Simulation summary

CoNi₂Se₄ [C2/m], -0.5% biaxial strain in the (010) plane; PBEsol+DMFT; max. long-lived d moment (PM state): 0.242 μ_B; instantaneous d-shell moment (maximum over sites): 1.428 μ_B; m*/m_band: 1.366
BaFe₄O₇ [P-31c]; r2SCAN+U; theoretical density: 4.91 g cm⁻³; energy above the convex hull of competing phases: -9 meV atom⁻¹
ScZrAs₂ [R-3m]; r²SCAN; 450 nm reflectance: 39 %; 550 nm reflectance: 38 %; 633 nm reflectance: 35 %; 650 nm reflectance: 34 %
Ge/MgS heterostructure on a (110) Ge substrate; HSE06 + spin-orbit coupling; valence band lineup (Ge measured from MgS): 3.317 eV; calculated E_g(Ge): 0.716 eV; calculated E_g(MgS): 4.534 eV